DFT results

| compound | symmetry | theory | result |
|---|---|---|---|
| MgCrVO$_4$ | No. 74 | r2SCAN+U | cell volume V (Z = 4) 295.1 Å³ |
| Ag$_2$CuSbTe$_4$ | No. 121 | LDA | unit cell volume (16 atoms) 481.3 Å³ |
| Ge$_2$As$_2$S$_7$ | No. 32 | r2SCAN | unit cell volume 759.4 Å³; number of formula units Z 2; volume per atom 34.52 Å³ |
| MgHfNiPd | Cmm2 | r2SCAN+rVV10 | cell volume 387.7 Å³; number of atoms in the cell 24 |
| NaZrAu$_2$Sn$_2$ | No. 122 | r2SCAN | unit-cell volume (Z = 4) 557.5 Å³ |
| Ba$_6$Zn$_5$Al$_2$Si$_7$ | No. 156 | r2SCAN | unit cell volume (20 atoms) 527.6 Å³; volume per atom 26.38 Å³ |
| LiC6 | P6/mmm | r2SCAN | volume of the conventional unit cell 59.15 Å³; number of formula units Z 1 |
| AgBrCl | No. 11 | rVV10 | conventional cell volume 157.5 Å³; number of atoms in the cell 6; volume per atom 26.26 Å³ |
| GeScSbS$_4$ | No. 160 | rVV10 | cell volume (hexagonal axes) 483.4 Å³; number of formula units Z 3 |
| wurtzite GaP | - | PBE | unit cell volume (Z = 2) 83.53 Å³ |
| MoSeTe | No. 6 | PBE+D3(BJ) | conventional cell volume (12 atoms) 268.4 Å³; volume per atom 22.37 Å³ |
| ilmenite CdTiO$_3$ | - | PBEsol | volume of the conventional unit cell (hexagonal axes) 350.8 Å³; number of atoms in the cell 30 |
| Pd5Be4P | P4/mmm | r2SCAN | volume of the unit cell (20 atoms) 253.2 Å³ |
| BSe | No. 166 | LDA | unit cell volume (hexagonal axes, 12 atoms) 189.0 Å³ |
| PtNiGe2 | P21/m | PBEsol | unit-cell volume 117.5 Å³; number of formula units Z 2 |
| Y2RhSi | Amm2 | rev-vdW-DF2 | cell volume (8 atoms) 173.1 Å³; volume per atom 21.63 Å³ |